With r²SCAN+U, we obtain for Li4CrSnO6 (C2, no. 5) a nearest neighbours (Cr–O) of 1.85 Å, a nearest neighbours (Li–O) of 1.99 Å and a nearest neighbours (Sn–O) of 2.04 Å.

Calculations on YCuIn2 (I4/mmm, no. 139) with DFT-r2SCAN yield a nearest neighbours (Cu–In) of 2.76 Å, a nearest neighbours (Y–Cu) of 2.93 Å and a nearest neighbours (Y–In) of 3.20 Å.

With r²SCAN+rVV10, we obtain for KNaTe (Pnma, no. 62) a nearest neighbours (Na–Te) of 3.11 Å and a nearest neighbours (K–Te) of 3.52 Å.

With r²SCAN+U, we obtain for TiTaO4 (Pc, no. 7) a nearest neighbours (Ta–O) of 1.89 Å and a nearest neighbours (Ti–O) of 1.98 Å.

Calculations on Ca3Bi5 (I-4m2) with r²SCAN+rVV10 yield a nearest neighbours (Ca–Bi) of 3.23 Å.

With DFT-r2SCAN, we obtain for ScPt2Si3 (C2/m, no. 12) a nearest neighbours (Si–Si) of 2.29 Å, a nearest neighbours (Pt–Si) of 2.37 Å and a nearest neighbours (Sc–Si) of 2.80 Å.

Calculations on NbTe2I2 (C2/m) with r²SCAN+rVV10 yield a nearest neighbours (Te–Te) of 2.65 Å, a nearest neighbours (Nb–Te) of 2.82 Å and a nearest neighbours (Nb–I) of 3.00 Å.

Calculations on RbPdAs (C2/m, no. 12) with r²SCAN+rVV10 yield a nearest neighbours (Pd–As) of 2.46 Å and a nearest neighbours (Rb–Pd) of 3.12 Å.